Calculated properties

- Nb2KO5 (space group Cmcm): DFT (r2SCAN) cell volume V (Z = 4) 448.6 Å³, volume per atom 14.02 Å³
- BiSbTe2Se (space group R3m): r2SCAN+rVV10 cell volume (hexagonal axes) 477.3 Å³, number of formula units Z 3
- uvarovite (Cr2Ca3Si3O12): BLYP volume of the unit cell (Z = 8) 1822 Å³
- PbCs2Ge (space group C2): r2SCAN+rVV10 unit cell volume 1408 Å³, number of atoms in the cell 32